Computed values

r2SCAN+rVV10 predicts that As<sub>19</sub>Te<sub>8</sub>S<sub>73</sub> glass (at.%) (remark: a learned potential made the glass) has a harmonic c<sub>V</sub> at 100 K of 0.294 J g⁻¹ K⁻¹, a harmonic c<sub>V</sub> at 150 K of 0.372 J g⁻¹ K⁻¹, a harmonic c<sub>V</sub> at 200 K of 0.420 J g⁻¹ K⁻¹, a harmonic c<sub>V</sub> at 250 K of 0.449 J g⁻¹ K⁻¹, a harmonic c<sub>V</sub> at room temperature of 0.468 J g⁻¹ K⁻¹ and a harmonic c<sub>V</sub> at 400 K of 0.490 J g⁻¹ K⁻¹.

r2SCAN+rVV10 gives Ta<sub>2</sub>O<sub>5</sub>–TiO<sub>2</sub>–Nb<sub>2</sub>O<sub>5</sub> glass (40.9 mol% Ta<sub>2</sub>O<sub>5</sub>, 54 mol% TiO<sub>2</sub>, 5.1 mol% Nb<sub>2</sub>O<sub>5</sub>) (remark: a learned potential made the glass) a harmonic c<sub>V</sub> at 500 K of 0.446 J g⁻¹ K⁻¹ and a harmonic c<sub>V</sub> at 600 K of 0.463 J g⁻¹ K⁻¹.

r2SCAN+rVV10 predicts that Ge<sub>25</sub>As<sub>14</sub>Se<sub>61</sub> glass (at.%) (remark: a learned potential made the glass) has a harmonic c<sub>V</sub> at 500 K of 0.318 J g⁻¹ K⁻¹ and a harmonic c<sub>V</sub> at 600 K of 0.320 J g⁻¹ K⁻¹.

r2SCAN+rVV10 predicts that Ga<sub>2</sub>O<sub>3</sub>-In<sub>2</sub>O<sub>3</sub> glass (43 mol% In<sub>2</sub>O<sub>3</sub>, balance Ga<sub>2</sub>O<sub>3</sub>) (remark: a learned potential made the glass) has a harmonic c<sub>V</sub> at 500 K of 0.494 J g⁻¹ K⁻¹ and a harmonic c<sub>V</sub> at 600 K of 0.510 J g⁻¹ K⁻¹.